Computed values

[MACE-MPA-0 (machine-learned potential)] Cr4AlN3 (P63/mmc) (remark: without LO-TO splitting): highest optical phonon frequency at Γ = 469 cm^-1
[PBEsol] RuRhGa2 (Fm-3m): total EPC strength λ = 0.177, electron MFP at 300 K = 24.52 nm
[rev-vdW-DF2] ordered NiTe0.5Se1.5 (R-3m): average DOS within approximately ±0.4 eV of the Fermi level = 0.588 states/eV per atom
[r2SCAN+SOC] CuIn2AsTe2 (I-4m2), holes (remark: The undoped crystal's own electrons and holes change the coefficient by 10 μV/K or more up to 10¹⁹ per cm³ at 300 K, up to 10¹⁹ at 600 K and up to 10²⁰ at 900 K, and the second set's often at heavier doping and lower temperature too. Those values, of which some even have their sign reversed, hang on the gap, and on giving electrons and holes the same relaxation time. r2SCAN usually makes a gap too narrow. HSE06 gives these bands a gap of 0.44 eV): Seebeck coefficient α for a doping density of 1e+19/cm³ at 600 K = 155 μV K⁻¹, Seebeck coefficient α for a doping density of 1e+20/cm³ at 600 K = 173 μV K⁻¹, Seebeck coefficient α for a doping density of 1e+21/cm³ at 600 K = 73 μV K⁻¹
[r2SCAN+rVV10] 16H polytype of cadmium iodide (P6_3mc): net magnetic moment μ = 0.00 μB/atom
[PBEsol] SrSi2 (strontium disilicide) (R-3m): bulk modulus = 61 GPa [lab value: SrSi2 (SrSi2 type, P4332): bulk modulus = 50.3 GPa]
[r2SCAN] RbOH (Cmc21): maximum squared thickness-shear coupling factor = 1.6 %, thin-film piezo coefficient e31f (max.) = 0.26 C m⁻², maximum thin-film energy harvesting figure of merit = 0.87 GPa
[r2SCAN] TaNbW (Fmm2): magnitude of CQ(Nb) = 24.3 MHz, highest NQR transition frequency for Nb = 3.93 MHz, electric field gradient Vzz at W = -7.93 ×10²¹ V/m², (Vxx − Vyy)/Vzz at the W site = 0.63
[MS-PBEl] tetragonal diplatinum silicide, substitutional Ag impurity at the Pt site (Ag(Pt)), 1-in-16 replacement (remark: doubtful: it includes the strain energy of another functional's geometry): energy of substitution = 1.78 eV
[HSE06] Cu2O (cuprous oxide) (P4_32_12) (remark: doubtful: it includes the strain energy of another functional's geometry): relative energy E_rel (reference: Pn-3m structure) = 145.1 meV per atom
[r2SCAN] LiPdH3(100) (Pm-3m): specific surface energy = 0.70 J m⁻²
[r2SCAN shifted to the HSE06 gap+SOC] KTaI3Cl3 (R3m): computed E_onset − Eg = 0.10 eV, lowest photon energy with direct absorption coefficient α_dir ≥ 10 μm⁻¹ = 1.99 eV, absorption coefficient at 589 nm from direct transitions = 13 per μm, ideal solar cell efficiency η (thickness L = 0.5 μm, direct absorption) = 27.1 %
[r2SCAN+rVV10] C10H12O8 (P-1): density of states effective mass for electrons = 9.2 m_0, effective density of states for electrons at T = 300 K = 7e+20 cm^-3, energy separation to the next conduction band = 2.11 eV, effective mass (holes) = 9.8 m_0, mdh* = 8.8 m_0, valence-band effective DOS at 300 K = 6.6e+20 cm^-3
[HSE06] non-crystalline Hf–O (33.3 at.% Hf and 66.7 at.% O), Al at an interstitial site (Al(i)) (remark: this method missed its lab check; a learned potential made the glass; only 3 of 6 sites gave a value): 1σ site-to-site variation in the vertical trap level above EV, charge state change +2 to +3 = 0.36 eV
[r2SCAN+rVV10] CaYbInS4 (Pnma), at 300 K: phonon frequency at 50% of cumulative κ_lat (grain size 100 nm) = 41 cm^-1, phonon frequency at 90% of cumulative κ_lat (grain size 100 nm) = 135 cm^-1
[r2SCAN+rVV10] C18H18FNO (P-1): m* of holes at 2° from the c-axis = 29 m_0